Simulation summary

Within optB88-vdW, K1 S8 Sb5 (Pc) is found to have a cell volume V (56 atoms) of 1476 Å³. Within optB86b-vdW, L12 TiPd$_3$ (Pm$\bar{3}$m) is found to have a unit-cell volume (Z = 1) of 58.96 Å³ and a volume per atom of 14.74 Å³. Within GGA-PBEsol, C1 Ge3 Pb1 Si3 (R3m) is found to have a conventional cell volume (hexagonal axes, 24 atoms) of 492.1 Å³. Pb5S4Se (R-3m) was studied in PET-OMAD-S (machine-learned potential), where its unit-cell volume (hexagonal axes) equals 787.6 Å³ and its number of formula units Z equals 3. Al3 La2 Pd4 Si1 (P$\bar{4}$m2) was studied in PET-MAD-S 1.6 (machine-learned potential), where its conventional cell volume equals 192.7 Å³ and its number of formula units Z equals 1. As1 Bi1 Ga2 (P$\bar{4}$m2) was studied in PET-OMat-S+D3(BJ) (machine-learned potential), where its volume of the unit cell equals 109.4 Å³ and its number of atoms in the cell equals 4. As1 O6 P1 Sc2 (R3m) was studied in HSE06 hybrid DFT, where its volume of the conventional unit cell (hexagonal axes, 30 atoms) equals 434.2 Å³ and its volume per atom equals 14.47 Å³. N17 Ti16 (I4/m) was studied in r2SCAN+rVV10, where its unit cell volume (66 atoms) equals 634.9 Å³ and its volume per atom equals 9.620 Å³. Within r2SCAN meta-GGA, Fe5 Ga1 (C2/m) is found to have a unit cell volume (Z = 2) of 143.4 Å³ and a volume per atom of 11.95 Å³. Na2Li2ZnTeO6 (C2/m) was studied in r2SCAN meta-GGA, where its unit cell volume equals 248.2 Å³ and its number of atoms in the cell equals 24. Sr2SSe (R3m) was studied in r2SCAN meta-GGA, where its unit cell volume (hexagonal axes, 12 atoms) equals 353.6 Å³. Within r2SCAN meta-GGA, Pd5 Si1 Sn1 (P4/mmm) is found to have a unit cell volume of 109.5 Å³, a number of atoms in the cell of 7 and a volume per atom of 15.65 Å³. Cr1 Nb1 O4 (Cmmm) was studied in GGA-PBE, where its cell volume V (Z = 2) equals 132.0 Å³. Pt1 Si1 Sr1 (P2$_1$3) was studied in r2SCAN meta-GGA, where its unit cell volume (12 atoms) equals 276.0 Å³ and its volume per atom equals 23.00 Å³. Within GGA-PBEsol, Pb3 S1 Se1 Te1 (I4mm) is found to have a cell volume (Z = 2) of 353.0 Å³. Ag1 O8 Rb1 Re2 (C2/m) was studied in r2SCAN meta-GGA, where its unit cell volume equals 410.4 Å³, its number of atoms in the cell equals 24 and its volume per atom equals 17.10 Å³. Hf1 O4 Si1 (F$\bar{4}$3m) was studied in r2SCAN meta-GGA, where its unit cell volume equals 547.9 Å³, its number of formula units Z equals 4 and its volume per atom equals 22.83 Å³. Within PBE0, Ca3 F2 Si1 (Cmcm) is found to have a unit cell volume (24 atoms) of 516.2 Å³. Ge3 La1 Os1 (I4mm) was studied in r2SCAN meta-GGA, where its unit cell volume equals 201.7 Å³, its number of formula units Z equals 2 and its volume per atom equals 20.17 Å³. Within EAM (force field), ZrCu (P4/nmm) is found to have a volume of the unit cell (4 atoms) of 66.01 Å³. MgTe (Fm-3m) was studied in SCAN, where its unit-cell volume equals 209.3 Å³, its number of formula units Z equals 4 and its volume per atom equals 26.16 Å³. Within GGA-PBEsol, MgZn2Te3 (P3m1) is found to have a cell volume (Z = 1) of 178.1 Å³. Within GGA-PBE, Li2 N1 P1 Pb1 (P4/mmm) is found to have a conventional cell volume (Z = 1) of 77.95 Å³. Within r2SCAN+D3(BJ), Na1 Nb3 O8 (C2/c) is found to have a unit-cell volume (Z = 4) of 579.9 Å³ and a volume per atom of 12.08 Å³.